{"formula": "RuOs2O6", "sg": "Pnnm", "xc": "PBEsol+DMFT at 600 K, paramagnetic", "mass renormalisation factor within DMFT": 1.10, "DMFT Sommerfeld coefficient per mole of formula units [mJ/(mol K²)]": 22.3, "largest equal-time local moment along one axis in DMFT [μ_B]": 1.41, "largest dynamically screened local magnetic moment along a single axis in the paramagnetic phase (DMFT) [μ_B]": 0.20, "energy gap from paramagnetic DMFT [eV]": 0.0}
{"formula": "Nb4Sr3O12", "sg": "#204", "xc": "r2SCAN+DMFT at 600 K, paramagnetic", "mass renormalisation factor within DMFT": 1.14, "DMFT Sommerfeld coefficient per mole of formula units [mJ/(mol K²)]": 11.4, "instantaneous local moment (DFT+DMFT) [μ_B]": 1.4, "DMFT persistent local moment [μ_B]": 0.11, "energy gap from paramagnetic DMFT [eV]": 0.0}
{"formula": "TiZrN2", "sg": "#123", "xc": "PBEsol+DMFT at 600 K, paramagnetic", "mass renormalisation factor within DMFT": 1.20, "DMFT Sommerfeld coefficient per mole of formula units [mJ/(mol K²)]": 4.8, "largest equal-time local moment along one axis in DMFT [μ_B]": 1.45, "largest dynamically screened local magnetic moment along a single axis in the paramagnetic phase (DMFT) [μ_B]": 0.16, "energy gap from paramagnetic DMFT [eV]": 0.0}